Computed values

Calculations on Tl$_2$TeBr$_6$ in I4/m with r2SCAN+rVV10 yield a total magnetic moment of 0.00 μB per formula unit.
Calculations on FeIr$_2$ in Fmmm with r2SCAN meta-GGA yield a net magnetic moment of 0.00 μB/formula unit.
With r2SCAN meta-GGA, we obtain for Sr$_2$TmTaO$_6$ in P2$_1$/c (remark: 4f moments left out) a total spin moment of 0.00 μB per formula unit.
Calculations on Ni$_2$CoSe$_6$ in C2/m with r2SCAN+rVV10 yield a magnetic moment of 0.00 μB per formula unit.
Calculations on TiCoNiAl in P4mm with DFT (PBE) (remark: another spin order may be lower) yield a total magnetic moment of 0.85 μB per formula unit.
With r2SCAN+rVV10, we obtain for CsReF4 in I4/mcm a magnetic moment of 0.00 μB per formula unit.
With r2SCAN+U, we obtain for Y$_2$CuFeO$_6$ in P2$_1$/c a total spin moment per formula unit of 3.0 μB.
With r2SCAN meta-GGA, we obtain for Sr7NdAl4Ta4O24 in P-43m (remark: 4f moments left out) a total magnetic moment of 0.00 μB per formula unit.
Calculations on FeAu5Ag2 in I4/mmm with vdW-DF-C09 (remark: another spin order may be lower) yield a total magnetic moment per formula unit of 3.23 μB.
With r2SCAN meta-GGA, we obtain for Ba8Ta7TcO16N8 in P4mm a total spin moment of 0.00 μB per formula unit.
With r2SCAN+rVV10, we obtain for tetragonal LaBiOS$_2$ a magnetic moment of 0.00 μB per formula unit.
With r2SCAN+rVV10, we obtain for C$_4$H$_{12}$Br$_4$FeAs in F-43m (remark: another spin order may be lower) a net magnetic moment per f.u. of 5.00 μB.